Simulation summary

[Eliashberg theory (on r2SCAN's linear response, with PBEsol's spin-orbit correction)] orthorhombic Sc3Sb2Te [Immm, orthorhombic]: thermodynamic critical field μ₀H_c(T = 0 K) = 0 mT
[derived from Eliashberg theory (on r2SCAN's linear response, with PBEsol's spin-orbit correction)] monoclinic Sc5AsTe5 [C2/m, monoclinic]: thermodynamic critical field μ₀H_c(T = 0 K) = 0 mT